DFT results

crystal	symmetry	case	functional	remark	electron effective mass [m_0]
Cd$_{5}$ZnSSe$_{5}$	R3	-	r2SCAN	-	0.11
Cs$_{2}$CaH$_{2}$F$_{2}$	I4/mmm	-	r2SCAN	-	0.65
As$_{4}$Se$_{2}$S$_{3}$	C2/c	-1.2% axial strain in the [100] direction	r2SCAN+rVV10	-	0.54
Na$_{3}$Gd(BO$_{3}$)$_{2}$	P2$_{1}$/c	-	r2SCAN	-	0.76
Sr$_{2}$BiI	R$\bar{3}$m	-	PBEsol	doubtful	0.35
C$_{7}$H$_{4}$F$_{2}$Se	P2$_{1}$/m	-	r2SCAN+D3(BJ)-ATM	doubtful	1.69
Rb$_{2}$LiAlCl$_{6}$	Fm$\bar{3}$m	-	WC	-	0.50
PaCu5	F-43m	-	r2SCAN	-	2.20
CaMnOS	Cmc2$_{1}$	-	r2SCAN	-	1.40
Tl3Sc3USe8	R-3m	-	r2SCAN+rVV10	-	6.90
BTe	Fmm2	-	r2SCAN+rVV10	doubtful	0.36
InB$_{4}$N$_{5}$	Imm2	-	LDA	-	0.49
RbLi2VS4	Ama2	-	r2SCAN+rVV10	-	3.00
Cs$_{2}$LiHg$_{3}$F$_{12}$	R$\bar{3}$	-	r2SCAN	-	35.00
BeBr$_{2}$	Ibam	-	r2SCAN+rVV10	-	0.55
gamma-TeO$_{2}$	-	applied [010]–[100] shear of +4.5%	PBEsol	-	0.58